Simulation summary

Formula & Symmetry & Method & Formation energy from the elements [eV atom⁻¹] \\
\hline
KCuTiTeSe$_2$ & Cmcm & r2SCAN+rVV10 & -1.01 \\